Computed values

compound	space group	system	functional	result
Np2Mo3Si4	P21/c	-	r2SCAN	Fermi-level density of states 0.55 per eV per atom
Pd6Si	P4/mmm	at 4 GPa	r2SCAN	electronic DOS in a window of about ±0.2 eV centered on the Fermi energy 0.478 states/eV per atom
K2AcReN4	I-4	-	r2SCAN	N-site V_zz 1.68 ×10²¹ V/m²; asymmetry parameter of the electric field gradient at N 0.40; magnitude of the N quadrupole coupling constant 0.830 MHz; highest-frequency N NQR line 0.707 MHz
KIn2PaCl8	P2/m	-	r2SCAN+rVV10	3p orbital population per K atom (occupied states) 6.0; VBM-referenced center of mass of the occupied K 3p partial DOS -12.94 eV; 5s orbital population per In atom (occupied states) 1.9; VBM-referenced center of mass of the occupied In 5s partial DOS -2.00 eV; 5p orbital population per In atom (occupied states) 0.8; 6d orbital population per Pa atom (occupied states) 2.5